BaNb4O5F in P4/mmm was studied in DFT-PBEsol, where its cell volume V (Z = 1) equals 143.7 Å³.

Within DFT-HSE06, Ta3NbMo2 in #123 is found to have a cell volume V of 102.1 Å³ and a number of formula units Z of 1.

Within DFT-PBEsol, Pb4SnS5 in #166 is found to have a cell volume V (hexagonal axes, 30 atoms) of 758.5 Å³.

Dy2Sc3S6 in #15 was studied in DFT-r2SCAN, where its cell volume V equals 905.1 Å³, its number of atoms in the cell equals 44 and its volume per atom equals 20.57 Å³.